Calculated properties

compound; space group; theory; remark; result
LiInTaNbN4; F222; DFT-PBE; -; "unit cell volume 350.8 Å³; number of formula units Z 4; volume per atom 10.96 Å³"
lanthanum chromium fluoride (LaCrF6); Fm-3m, cubic; PET-OMat-S (machine-learned potential); -; "unit cell volume (Z = 4) 626.5 Å³; volume per atom 19.58 Å³"
CaIrO3-type magnesium metagermanate; -; rigid-ion Morse (force field); -; unit cell volume (Z = 4) 187.9 Å³
cadmium tantalum nitride (CdTa2N4); Fd-3m, cubic; DFT-r2SCAN; -; unit cell volume (56 atoms) 716.2 Å³
AuNb2Te4; P3m1; r2SCAN+rVV10; -; unit cell volume (Z = 1) 181.4 Å³
YSc2Cu; Pnma; DFT-r2SCAN; -; unit cell volume (16 atoms) 373.3 Å³
Zr3TeSe2; P-62m, hexagonal; DFT-r2SCAN; -; "unit cell volume 128.9 Å³; number of atoms in the cell 6"
silver indium aluminum selenide (AgIn4AlSe8); P-42m, tetragonal; optB88-vdW; -; "unit cell volume (Z = 1) 404.7 Å³; volume per atom 28.91 Å³"
ScInTe3; R3m; r2SCAN+rVV10; -; unit cell volume (hexagonal axes, Z = 3) 494.9 Å³
NaMg2AlB4; P63/mmc; DFT-r2SCAN; -; unit cell volume (Z = 2) 202.2 Å³
B3Al3P2Sb4; P3m1, trigonal; MACE-MPA-0 (machine-learned potential); doubtful: it relaxed to a cell whose proportions differ from the given one's by over 8%; "unit cell volume 229.6 Å³; number of formula units Z 1"
C4H10ClNO3; P2_1, monoclinic; r2SCAN+rVV10; -; unit cell volume (Z = 2) 374.3 Å³
AlIn3AsSb3; R3m, rhombohedral; PET-OMat-S (machine-learned potential); -; "unit cell volume (hexagonal axes) 793.0 Å³; number of formula units Z 3; volume per atom 33.04 Å³"
barium cadmium sulfide (BaCd2S3); Cmmm, orthorhombic; DFT-PBEsol; -; "unit cell volume 326.6 Å³; number of atoms in the cell 12; volume per atom 27.21 Å³"
hafnium tungsten nitride (HfWN2); Imm2, orthorhombic; DFT-PBE; -; "unit cell volume 176.5 Å³; number of formula units Z 4; volume per atom 11.03 Å³"
yttrium tin telluride (Y3SnTe2); Immm, orthorhombic; r2SCAN+rVV10; -; unit cell volume (12 atoms) 353.4 Å³